Calculated properties

crystal, symmetry, case, functional, remark, result
Ta₂V₂CN, No. 44, -, GGA-PBEsol, -, wavenumber of the lowest-lying optical phonon at the Brillouin zone centre (negative if imaginary) 126.7 1/cm
Ba₂IrZnN, No. 123, [110] axis strained uniaxially by -1%, N12, -, wavenumber of the lowest-lying optical phonon at the Brillouin zone centre (negative if imaginary) -42.41 1/cm
ordered Ba₂PI₀.₅Br₀.₅, No. 10, -, GGA-PBEsol, -, wavenumber of the lowest-lying optical phonon at the Brillouin zone centre (negative if imaginary) 47.22 1/cm
Sc6NiRu2Ir3, C2/m, +1% uniaxial strain along [010], r²SCAN, -, wavenumber of the lowest-lying optical phonon at the Brillouin zone centre (negative if imaginary) 103.7 1/cm
antifluorite K₂Te, -, [001] axis strained uniaxially by +3%, GGA-PBEsol, -, wavenumber of the lowest-lying optical phonon at the Brillouin zone centre (negative if imaginary) 101.0 1/cm
CdPbGeO₄, No. 26, in the CdSnGeO₄ lattice, r²SCAN, -, wavenumber of the lowest-lying optical phonon at the Brillouin zone centre (negative if imaginary) 59.21 1/cm
SiSe₂, No. 72, at 6 GPa, r2SCAN+D3(BJ), -, wavenumber of the lowest-lying optical phonon at the Brillouin zone centre (negative if imaginary) 93.24 1/cm
ordered Cs₃TeSe₀.₅S₀.₅, No. 143, in the Fr₆Te₂SeS lattice, PET-MAD-S 1.6 (machine-learned potential), -, wavenumber of the lowest-lying optical phonon at the Brillouin zone centre (negative if imaginary) 41.35 1/cm
Mg₂Zn₃Al, No. 166, "+1.6% biaxial strain in (0001), no Poisson relaxation", HSE, -, wavenumber of the lowest-lying optical phonon at the Brillouin zone centre (negative if imaginary) 66.83 1/cm
δ-Pd2Al3, P-3m1, -, PET-OMAD-S (machine-learned potential), -, wavenumber of the lowest-lying optical phonon at the Brillouin zone centre (negative if imaginary) 145.3 1/cm
rhombohedral MoS₂, -, shear strain of +1.2% between the [11̄00] and [0001] directions, GFN1-xTB (tight binding), doubtful: it relaxed to a cell whose proportions differ from the given one's by over 8%, wavenumber of the lowest-lying optical phonon at the Brillouin zone centre (negative if imaginary) 239.7 1/cm
KCoO₂, No. 129, -2% biaxial strain parallel to (001), HSE, not the ground state, wavenumber of the lowest-lying optical phonon at the Brillouin zone centre (negative if imaginary) 105.4 1/cm
K₂HgSiSe₄, No. 121, -, vdW-DF2, -, wavenumber of the lowest-lying optical phonon at the Brillouin zone centre (negative if imaginary) 28.47 1/cm
C15 NbCo₂, No. 227, -, HSE, -, wavenumber of the lowest-lying optical phonon at the Brillouin zone centre (negative if imaginary) -98.97 1/cm
ordered Ba₀.₅Sr₀.₅CuSF, No. 99, shear strain of +1.2% between the [110] and [001] directions, r2SCAN+D4, -, wavenumber of the lowest-lying optical phonon at the Brillouin zone centre (negative if imaginary) 60.66 1/cm; average ε∞ 5.021; directionally averaged long-wavelength refractive index 2.241
LaMg, No. 63, in the LaIn lattice, SG4, -, wavenumber of the lowest-lying optical phonon at the Brillouin zone centre (negative if imaginary) 49.11 1/cm